First-principles data

* Sc4Ru3Si (#123): DFT-r2SCAN single-crystal elastic constant C11 231 GPa, single-crystal elastic constant C12 96.0 GPa, single-crystal elastic constant C13 89.7 GPa, single-crystal elastic constant C33 220 GPa, single-crystal elastic constant C44 59.0 GPa, single-crystal elastic constant C66 60.0 GPa